Simulation summary

crystal; space group; functional; energy separation between the spin-up and spin-down valence band maxima [eV]; spin splitting between the conduction band edges [eV]
NaEuCu2F8; I422; r2SCAN+U; 0.64; 2.07